Simulation summary

Formula; Space group; Method; Result
Au2ZnSiSe4; I-4; hybrid DFT (HSE06); "volume of the unit cell 382.6 Å³; number of formula units Z 2"
SrCu2Sb2 (strontium copper antimonide); P4/nmm, No. 129; DFT (r2SCAN); cell volume V (10 atoms) 224.7 Å³
Y3Cu4Ge4; Immm; hybrid DFT (HSE06); "unit cell volume 389.0 Å³; number of formula units Z 2"
Cs2PdI4Br2; I4/mmm, No. 139; r²SCAN+rVV10; "volume of the conventional unit cell 677.5 Å³; number of formula units Z 2"
Hg2SSe; P3m1; SCAN+rVV10; "unit-cell volume 108.6 Å³; number of atoms in the cell 4; volume per atom 27.14 Å³"
AgCuIn4; I422; SevenNet-0 (machine-learned potential); unit cell volume (Z = 2) 263.9 Å³
SrAu3Al3 intermetallic; Pmmn, No. 59; DFT (r2SCAN); volume of the conventional unit cell (14 atoms) 275.8 Å³
Ta2NbV2N5 (tantalum niobium vanadium nitride); P3m1, No. 156; hybrid DFT (HSE06); cell volume V (Z = 1) 97.90 Å³
LaNdTe3 (lanthanum neodymium telluride); Pnma, No. 62; r²SCAN+rVV10; "unit cell volume 667.8 Å³; number of formula units Z 4; volume per atom 33.39 Å³"
SiC2; P-3m1, No. 164; PET-MAD-S 1.6 (machine-learned potential); unit cell volume (6 atoms) 54.05 Å³
CoSi2 (cobalt silicide); I4/mcm, No. 140; DFT (r2SCAN); "unit-cell volume 141.9 Å³; number of formula units Z 4; volume per atom 11.83 Å³"
SrMg14ZnO16 (strontium magnesium zinc oxide); P4/mmm, No. 123; hybrid DFT (HSE06); "volume of the unit cell 317.4 Å³; number of formula units Z 1"